## TiNbO4 (titanium niobium oxide) (No. 113)
DFT-r2SCAN results
remark: doubtful
DOS within ~0.4 eV of EF: 0.408 states/eV per atom
spin polarisation near the Fermi level: 70.75 %

## RbMnCrSe2 (rubidium manganese chromium selenide) (No. 156)
DFT-HSE06 results
calculated bandgap: 0.36 eV